{"compound": "matlockite-type BiOCl", "method": "optB86b-vdW", "formation energy [eV per atom]": -1.46, "observed": "formation enthalpy -87.7 kcal/mol (298 K)"}
{"compound": "Mg2SnGeN4", "space_group": "I-4", "method": "B3LYP", "calculated smallest direct gap [eV]": 3.277, "shear modulus (Hill average) [GPa]": 79.89, "Young's modulus (Hill average) [GPa]": 201.6, "elastic constant C11 [GPa]": 207.2, "elastic constant C12 [GPa]": 98.39, "elastic constant C13 [GPa]": 116.6}
{"compound": "Sr4NiRh3O12", "space_group": "Im-3m", "method": "r²SCAN+U", "electrons per atom (filled shells, Ni 3d)": 8.1, "band centre from the Fermi level (filled shells, Ni 3d) [eV]": -3.60, "electrons per atom (filled shells, Rh 4d)": 6.7, "band centre from the Fermi level (filled shells, Rh 4d) [eV]": -4.62, "electrons per atom (filled shells, O 2p)": 5.0, "band centre from the Fermi level (filled shells, O 2p) [eV]": -3.38}
{"compound": "Zr2PtNiSi2", "space_group": "R3m", "method": "DFT (r2SCAN)", "bulk modulus [GPa]": 160}
{"compound": "Fd-3m Lu2Ti2O7(110) on Pnnm FeSe2(010)", "method": "r²SCAN+rVV10", "work of separation [J/m²]": 0.76, "shortest distance across [Å]": 2.10, "interface dipole [eV]": -0.88}
{"compound": "C7H14ClNO6", "space_group": "P-1", "method": "r²SCAN+rVV10", "electron mass (at 28° from the normal to the bc plane) [m_e]": 15, "electron mass (at 11° from [101]) [m_e]": 29}
{"compound": "Pd3AgB", "space_group": "Pm-3m", "method": "DFT (r2SCAN)", "interband ε2 (0.5 eV)": 35, "interband ε2 (0.75 eV)": 37, "interband ε2 (1 eV)": 50, "interband ε2 (1.25 eV)": 42, "interband ε2 (1.5 eV)": 34, "interband ε2 (2 eV)": 31}
{"compound": "VO2F", "space_group": "P1", "method": "DFT (r2SCAN)", "calculated least direct gap [eV]": 1.88}
{"compound": "Nb4AlSnC2", "space_group": "P-6m2", "method": "DFT (r2SCAN)", "bulk modulus [GPa]": 174}
{"compound": "CeEuV2O8", "space_group": "I-4m2", "method": "DFT (r2SCAN)", "volume [Å³ per atom]": 14.3}
{"compound": "Y2AuAl3", "space_group": "Cm", "method": "DFT (r2SCAN)", "mean Bader charge (Y) [e]": 1.58, "mean Bader charge (Au) [e]": -2.74, "mean Bader charge (Al) [e]": -0.14}
{"compound": "CsGdHgTe3", "space_group": "Cmcm", "method": "r²SCAN+rVV10", "electron effective mass [electron masses]": 0.36}
{"compound": "ordered NbS1.5Te0.5", "system": "ultrathin sheet, +0.8% uniaxial strain along the shortest lattice vector", "method": "DFT (PBEsol)", "remark": "doubtful", "work function [eV]": 5.75}
{"compound": "MgRh3Si7", "space_group": "R-3c", "method": "DFT (r2SCAN)", "colour CIELAB (L*)": 74, "colour CIELAB (a*)": 2, "colour CIELAB (b*)": -3, "colour CIELAB (C*)": 4}
{"compound": "PtPdSi", "space_group": "Amm2", "system": "-1.5% uniaxial strain along [100]", "method": "DFT (PBEsol)", "density of states within about 0.2 eV of the Fermi level [states/eV per atom]": 0.204, "energy relative to the unstrained cell [meV/atom]": 0.905, "uniaxial stress, positive in tension [GPa]": -1.305}
{"compound": "CaRh2P2", "space_group": "I4/mmm", "method": "DFT (r2SCAN)", "bulk modulus [GPa]": 146}